DFT results

* TlZnAsO4 [#4]: G0W0@r2SCAN, before the exciton calculated G0W0 band gap without excitonic effects 5.70 eV